Simulation summary

Formula  Symmetry  Case  Theory  Result
Nb4N5  I4/m, #87  phosphorus on the nitrogen site (P_N) (4-fold site), 20% P-doped  v2-sregTM  electronic density of states near the Fermi level (within about 0.4 eV) 0.451 states/eV per atom
KLa2NbO6  C2/m, #12  600 K  r²SCAN  frequency ω at which the normalized cumulative κL reaches 50% 53 1/cm; frequency ω at which the normalized cumulative κL reaches 90% 221 1/cm